First-principles data

## SrMnO2Br (space group Cmcm)
r²SCAN+U shifted to the HSE06 gap results
a-axis refractive index at 589 nm: 1.90
n (E ∥ b, λ = 589 nm): 1.77
RI at 589 nm (along c): 1.97

## Mn2Ti3Nb(PO4)6 (space group R3)
r²SCAN+U results
formation energy relative to the convex hull: 17 meV per atom
calculated density: 3.31 g/cm³

## intermetallic La2RuAgZn (space group P2_1/m)
r2SCAN results
V_zz at the Ru nucleus: -15.4 ×10²¹ V/m²
quadrupole asymmetry parameter for ruthenium: 0.19
unsigned quadrupole coupling constant (QCC) of Ru: 171 MHz
highest NQR transition frequency for Ru: 51.0 MHz
V_zz at the Ag nucleus: 6.27 ×10²¹ V/m²
quadrupole asymmetry parameter for silver: 0.52

## PtTe2 (space group P-3m1)
PBEsol + SOC results
resistivity temperature coefficient α at 300 K: 0.35 % per K
electrical resistivity at 77 K: 3.9 micro-ohm cm
8 nm wire resistivity at 300 K along the best of three axes: 41 micro-ohm cm
current-weighted average electron MFP ⟨ℓ⟩ at 300 K: 9.2 nm
Drude scattering time τ at 300 K: 11 fs
carrier thermal conductivity at 300 K according to the Wiedemann–Franz law: 35 W/(m K)

## double perovskite barium magnesium tungstate
revPBE+D3 results
frequency of the highest optical mode at Γ with LO–TO splitting: 796 cm⁻¹

## potassium silver magnesium fluoride (K2AgMgF6) (space group P4/mmm)
r²SCAN shifted to the HSE06 gap results
real part of the refractive index at 589 nm with the electric field perpendicular to c: 4.53
RI at 589 nm (along c): 1.47

## α-nickel(II) molybdate, biaxial ε_∥ = +0.8%, (100) plane
PBEsol results
volume per atom: 12.0 Å^3/atom

## Sb2O2(SO4) (space group P2_12_12)
r²SCAN and r²SCAN+rVV10 results
remark: signs depend on the cell's orientation
r41 Pockels coefficient: -3.66 pm/V
r52 Pockels coefficient: -3.36 pm/V
r63 Pockels coefficient: -0.94 pm/V

## ordered PtSn0.25Si0.75S (space group P1)
r2SCAN results
m_e*: 0.26 m0

## LiYF4 (space group I41/a)
B3LYP results
calculated lowest direct bandgap: 10.44 eV
observed: optical gap = 10.5 eV (host band transition energy)

## film of CuScS2 (11-20) on MgB7 (011)
r²SCAN+rVV10 results
separation work: 1.91 J m-2
closest atomic contact across the interface: 1.96 Å
dipole-induced potential shift at the interface: -0.66 eV

## zinc-blende CdTe (space group F-43m), +0.8% uniaxial strain along [110]
MS2 results
elastic strain energy: 0.252 meV per atom
uniaxial stress (tension positive): 0.308 GPa